DFT results

When CsCaInBr6 in P312, no. 149 is calculated with r2SCAN+rVV10, the energy above the convex hull is 48 meV/atom, the energy of cohesion is 3.28 eV per atom and the calculated density is 3.57 g cm⁻³.